Calculated properties

PaOsSn (space group P-62m) by r²SCAN → unit cell volume (Z = 3) 190.3 Å³
Na2Ti2Sb2O (space group I4/mmm, #139) by r²SCAN → cell volume V (14 atoms) 286.7 Å³
Al5N2PSbAs (space group Cm, #8) by PBEsol → unit cell volume 328.8 Å³, number of atoms in the cell 20
MoFeCo3Cu3 (space group P-4m2, #115) by PBEsol → volume of the unit cell (8 atoms) 90.42 Å³
Sc5ZrIn4 (space group P4/mmm, #123) by PBEsol → unit cell volume 218.7 Å³, number of formula units Z 1, volume per atom 21.87 Å³
chalcopyrite cadmium germanium diphosphide (space group I-42d, #122) by LDA → unit-cell volume (Z = 4) 345.3 Å³
MgLa2SnO6 (space group R-3) by PBEsol → volume of the conventional unit cell (hexagonal axes, Z = 3) 382.9 Å³
BiTa29N50 (space group Amm2) by r²SCAN → unit-cell volume 2064 Å³, number of atoms in the cell 160
Rh6SnSb (space group Fm-3m, #225) by r²SCAN → unit cell volume 483.9 Å³, number of atoms in the cell 32
Cd4MgHgZn2Te8 (space group Imm2, #44) by r²SCAN → unit cell volume 1067 Å³, number of formula units Z 2, volume per atom 33.34 Å³
SnMoS2Te2 (space group P-6m2, #187) by BEEF-vdW → volume of the conventional unit cell (Z = 1) 153.4 Å³
W2PtPd3 (space group Pmm2, #25) by PET-MAD-S 1.6 (machine-learned potential) → volume of the unit cell 89.98 Å³, number of formula units Z 1